Calculated properties

Li8Pb3 in R-3m, No. 166
functional: HSE06 + spin-orbit coupling
undoped Seebeck coefficient with scattering by density of states (900 K): -4 μV/K

La3MoN5 in I4/mcm, No. 140
functional: HSE06 + spin-orbit coupling
undoped Seebeck coefficient with scattering by density of states (900 K): -9 μV/K

WMo2Te2Se4 in P3m1, No. 156
functional: r2SCAN + spin-orbit coupling
remark: The undoped crystal's own electrons and holes change the coefficient by 10 μV/K or more up to 10¹⁹ per cm³ at 600 K and up to 10²⁰ at 900 K, and the second set's often at heavier doping and lower temperature too. Those values, of which some even have their sign reversed, hang on the gap, and on giving electrons and holes the same relaxation time. r2SCAN usually makes a gap too narrow. HSE06 gives these bands a gap of 0.69 eV
undoped Seebeck coefficient with scattering by density of states (300 K): -670 μV/K
undoped Seebeck coefficient with scattering by density of states (600 K): -409 μV/K
undoped Seebeck coefficient with scattering by density of states (900 K): -289 μV/K

La2AuP2O in C2/m, No. 12
functional: HSE06 + spin-orbit coupling
undoped Seebeck coefficient with scattering by density of states (300 K): -34 μV/K
undoped Seebeck coefficient with scattering by density of states (600 K): 56 μV/K
undoped Seebeck coefficient with scattering by density of states (900 K): 81 μV/K

BaAgBiSe3 in P21/m
functional: HSE06 + spin-orbit coupling
undoped Seebeck coefficient with scattering by density of states (600 K): -822 μV/K
undoped Seebeck coefficient with scattering by density of states (900 K): -559 μV/K

Al2SbP in I-42d, No. 122
functional: HSE06 + spin-orbit coupling
undoped Seebeck coefficient with scattering by density of states (900 K): -576 μV/K

AgBO2 in Cc, No. 9
functional: r2SCAN + spin-orbit coupling
undoped Seebeck coefficient with scattering by density of states (900 K): -654 μV/K

Cu2CdO4 in I41/a, No. 88
functional: r2SCAN + spin-orbit coupling
remark: The undoped crystal's own electrons and holes change the coefficient by 10 μV/K or more up to 10¹⁹ per cm³ at 600 K and up to 10²⁰ at 900 K, and the second set's often at heavier doping and lower temperature too. Those values, of which some even have their sign reversed, hang on the gap, and on giving electrons and holes the same relaxation time. r2SCAN usually makes a gap too narrow. HSE06 gives these bands a gap of 1.76 eV
undoped Seebeck coefficient with scattering by density of states (300 K): -459 μV/K
undoped Seebeck coefficient with scattering by density of states (600 K): -411 μV/K
undoped Seebeck coefficient with scattering by density of states (900 K): -341 μV/K

Ga2Se5 in C2/m, No. 12
functional: HSE06 + spin-orbit coupling
undoped Seebeck coefficient with scattering by density of states (900 K): -900 μV/K

HgSnSe in P3m1, No. 156
functional: r2SCAN + spin-orbit coupling
remark: The undoped crystal's own electrons and holes change the coefficient by 10 μV/K or more up to 10²⁰ per cm³ at 300 K, up to 10²¹ at 600 K and up to 10²¹ at 900 K, and the second set's often at heavier doping and lower temperature too. Those values, of which some even have their sign reversed, hang on the overlap, and on giving electrons and holes the same relaxation time. r2SCAN can close a real gap. HSE06 gives these bands no gap
undoped Seebeck coefficient with scattering by density of states (300 K): -10 μV/K
undoped Seebeck coefficient with scattering by density of states (600 K): -7 μV/K
undoped Seebeck coefficient with scattering by density of states (900 K): -2 μV/K

CuSnSbSe3 in P21/m, No. 11
functional: HSE06 + spin-orbit coupling
undoped Seebeck coefficient with scattering by density of states (300 K): -56 μV/K
undoped Seebeck coefficient with scattering by density of states (600 K): 150 μV/K
undoped Seebeck coefficient with scattering by density of states (900 K): 131 μV/K

Sr2Sn in Pnma, No. 62
functional: r2SCAN + spin-orbit coupling
remark: The undoped crystal's own electrons and holes change the coefficient by 10 μV/K or more up to 10¹⁸ per cm³ at 600 K and up to 10¹⁹ at 900 K, and the second set's often at heavier doping and lower temperature too. Those values, of which some even have their sign reversed, hang on the gap, and on giving electrons and holes the same relaxation time. r2SCAN usually makes a gap too narrow. HSE06 gives these bands a gap of 0.57 eV
undoped Seebeck coefficient with scattering by density of states (300 K): -696 μV/K
undoped Seebeck coefficient with scattering by density of states (600 K): -390 μV/K
undoped Seebeck coefficient with scattering by density of states (900 K): -270 μV/K

HgCdO2 in C2/m, No. 12
functional: r2SCAN + spin-orbit coupling
remark: The undoped crystal's own electrons and holes change the coefficient by 10 μV/K or more up to 10¹⁸ per cm³ at 900 K, and the second set's often at heavier doping and lower temperature too. Those values hang on the gap, and on giving electrons and holes the same relaxation time. r2SCAN usually makes a gap too narrow. HSE06 gives these bands a gap of 1.97 eV
undoped Seebeck coefficient with scattering by density of states (600 K): -824 μV/K
undoped Seebeck coefficient with scattering by density of states (900 K): -547 μV/K

SnSe5 in C2/m, No. 12
functional: r2SCAN + spin-orbit coupling
remark: The undoped crystal's own electrons and holes change the coefficient by 10 μV/K or more up to 10¹⁸ per cm³ at 600 K and up to 10¹⁹ at 900 K, and the second set's often at heavier doping and lower temperature too. Those values, of which some even have their sign reversed, hang on the gap, and on giving electrons and holes the same relaxation time. r2SCAN usually makes a gap too narrow. HSE06 gives these bands a gap of 0.76 eV
undoped Seebeck coefficient with scattering by density of states (300 K): -740 μV/K
undoped Seebeck coefficient with scattering by density of states (600 K): -415 μV/K
undoped Seebeck coefficient with scattering by density of states (900 K): -298 μV/K

erniggliite (Tl2SnAs2S6)
functional: r2SCAN + spin-orbit coupling
remark: The undoped crystal's own electrons and holes change the coefficient by 10 μV/K or more up to 10¹⁸ per cm³ at 900 K, and the second set's often at heavier doping and lower temperature too. Those values hang on the gap, and on giving electrons and holes the same relaxation time. r2SCAN usually makes a gap too narrow. HSE06 gives these bands a gap of 1.64 eV
undoped Seebeck coefficient with scattering by density of states (900 K): -662 μV/K

Ba2Mg2As2O in C2/m, No. 12
functional: r2SCAN + spin-orbit coupling
undoped Seebeck coefficient with scattering by density of states (900 K): -854 μV/K